Calculated properties

Crystal & Symmetry & System & Theory & Remark & Result \\
\hline
orthorhombic Ag₂CdGeS₄ & Pna2₁ & - & r2SCAN meta-GGA & - & electrons per atom (filled shells, Ge 4p) 2.2; electrons per atom (filled shells, S 3p) 4.8; band centre from the valence band top (filled shells, S 3p) -2.87 eV \\
CaZrO₃–BaTiO₃ heterointerface (substrate: SrTiO₃(001)) & - & - & a dielectric-dependent hybrid + SOC & this method failed a lab check: barrier for electrons & electron barrier from the first layer into the second -2.198 eV \\
tetragonal Nb₃Si₂ & P4/mbm & - & MVS & - & density of states within about 0.4 eV of the Fermi level 0.540 states/eV per atom \\
hexagonal Nb₃Te₄(101̄0) covered by bct In(110), fit 2 & - & - & r²SCAN+rVV10 & - & work of separation 1.18 J/m²; shortest distance across 2.88 Å \\
monoclinic C₇H₆N₂ & P2₁ & - & r²SCAN+rVV10 & - & elastic constant (C46) -1.9 GPa \\
orthorhombic HfSi(001) covered by tetragonal WSi₂(110) & - & - & r²SCAN+rVV10 & - & work of separation 3.04 J/m²; shortest distance across 2.49 Å; contact potential 0.51 eV \\
RbLiPb2Cl6 & R3 & - & r²SCAN+rVV10 & - & energy above hull 92 meV/atom; cohesive energy 3.34 eV/atom; density 4.03 g/cm³; formation energy with spin-orbit coupling -1.629 eV/atom \\
GaNH2 & P3m1 & - & r²SCAN+rVV10 & - & energy above hull 0.0 meV/atom; cohesive energy 3.49 eV/atom; density 3.50 g/cm³ \\
hexagonal BaAl₂O₄(101̄0) surface & P6₃ & O termination above 2 Al, from the bulk band edges & HSE06 hybrid DFT & - & surface electron affinity 1.89 eV \\
monoclinic Sr₃Ir₄Zn₂ & C2/m & - & r2SCAN meta-GGA & - & elastic constant (C44) 43.6 GPa; elastic constant (C55) 28.6 GPa; elastic constant (C66) 22.6 GPa; elastic constant (C15) -13.2 GPa; elastic constant (C25) 20.0 GPa; elastic constant (C35) 28.9 GPa \\
tetragonal AgMg₂GaTe₄(001) surface & I4̄2m & half a plane of Mg termination above 2 Te & r²SCAN+rVV10 & - & outer atoms move out from slab middle (Mg) -2.45 Å \\
tetragonal Sr₂GaNbO₆ & I4/m & silicon-on-gallium substitution & DD-RSH-CAM & further charges may be stable & transition level above valence band (+1/0) 4.91 eV; transition level below conduction band (+1/0) 1.22 eV \\
α-quartz SiO₂ & - & vacancy on the silicon sublattice paired with a carbon-on-silicon substitution & r2SCAN meta-GGA & C_Si–v_Si(-3) may not be converged; C_Si–v_Si can rearrange into a lower defect; v_Si(-3) may not be converged & binding energy (positive if they attract) (C_Si(0) + v_Si(-3) → C_Si–v_Si(-3)) 1.16 eV \\
tetragonal AgInSe₂(110) covered by cubic Cs₂PtCl₆(110) & - & - & r²SCAN+rVV10 & - & work of separation 0.178 J/m²; shortest distance across 2.74 Å; interface dipole 0.0673 eV \\
orthorhombic Sc₅Mg₄Zn₂ & Pbam & - & r2SCAN meta-GGA & - & states at the Fermi level per eV per atom of its element (Sc 3d) 1.40; states at the Fermi level per eV per atom of its element (Zn 3d) 0.017 \\
trigonal MgCd₃Se₃Te & P3m1 & - & DFT (PBEsol) & without LO-TO splitting & top optical phonon 254 cm-1 \\
trigonal Rb₂LiIrCl₆ & P3̄m1 & - & r²SCAN+rVV10 shifted to the HSE06 gap & - & refractive index at long wavelengths 1.81; electronic permittivity 3.28; refractive index at 589 nm 1.85; birefringence at long wavelengths 0.006; birefringence at 589 nm 0.006; Abbe number 33 \\
tetragonal Cs₃PaS₈ & I4̄2m & - & r²SCAN + SOC & - & valence spin splitting 0.00 meV; conduction spin splitting 11 meV; conduction spin splitting coefficient α 0.06 eV Å \\
tetragonal Y₄AgIn & P4/mmm & - & r2SCAN meta-GGA & - & states at the Fermi level 0.68 per eV per atom \\
orthorhombic Zr₃MnB₇ & Cmcm & - & r2SCAN meta-GGA & - & field gradient Vzz (Mn) 4.95 ×10²¹ V/m²; field gradient's asymmetry (Mn) 0.28; quadrupole coupling size (Mn) 39.5 MHz; highest NQR line (Mn) 11.7 MHz \\
orthorhombic Cd₃SSeTe & Imm2 & - & MVS & - & hole mass (harmonic mean over directions) 0.378 m_e \\
hexagonal BaSbSi & P6̄m2 & - & r2SCAN meta-GGA & - & energy of formation -0.49 eV/atom \\
monoclinic SrCuInTe₃ & P2₁/m & - & r²SCAN+rVV10 & - & field gradient Vzz (Sr) 1.40 ×10²¹ V/m²; field gradient's asymmetry (Sr) 0.08; quadrupole coupling size (Sr) 10.3 MHz; highest NQR line (Sr) 1.71 MHz; field gradient Vzz (Cu) -1.53 ×10²¹ V/m²; field gradient's asymmetry (Cu) 0.82 \\
monoclinic CsLiNpBr₅ & C2/c & - & r²SCAN+U & - & calculated band gap 2.82 eV \\
orthorhombic Sr₃As₂ & Pnma & holes & r²SCAN + SOC & The undoped crystal's own electrons and holes change the coefficient by 10 μV/K or more up to 10¹⁸ per cm³ at 900 K, and the second set's often at heavier doping and lower temperature too. Those values hang on the gap, and on giving electrons and holes the same relaxation time. r2SCAN usually makes a gap too narrow & highest power factor over relaxation time (with a coefficient of at least 100 microvolt per K, 300 K) 4.8 ×10¹⁰ W/(m K² s) \\
monoclinic InSb₂Se₄Cl & C2/m & - & r²SCAN+rVV10 & without LO-TO splitting & top optical phonon 201 cm-1 \\
wolframite-type GaTaO₄ & P2/c & tungsten-on-tantalum substitution & r²SCAN with HSE06 band edges & - & unpaired electrons (charge +1) 0.00; unpaired electrons (charge 0) 1; unpaired electrons (charge -2) 1; unpaired electrons (charge -3) 0.00 \\
In5P3S3 & Pmm2 & - & r²SCAN+rVV10 shifted to the HSE06 gap & - & calculated onset above band gap 0.30 eV; onset of direct absorption at 10 per μm 3.20 eV; direct absorption at 589 nm 1.3 per μm; efficiency of an ideal solar cell 0.5 μm thick by direct absorption 19.7 % \\
cubic Be₃MgTe₄ & P4̄3m & - & WC & - & lowest optical phonon at the zone centre (negative if imaginary) 74.05 cm⁻¹ \\
tetragonal Cs₂OsOCl₅ & I4mm & - & r²SCAN+rVV10 & - & mean spins with what they induce (Os) 3 μB \\
amorphous SnO₂-Ga₂O₃-ZnO (molar ratio 63.4:24.2:12.4) & - & - & r²SCAN+rVV10 & a learned potential made the glass & mean Born charge (Ga) 3.03 e; mean Born charge (O) -2.03 e; mean Born charge (Sn) 4.03 e; mean Born charge (Zn) 2.25 e \\
chalcopyrite ZnGeSb2 & I-42d & at 300 K & r²SCAN+rVV10 & - & frequency below which heat is carried (50%) 36 cm-1; frequency below which heat is carried (90%) 78 cm-1 \\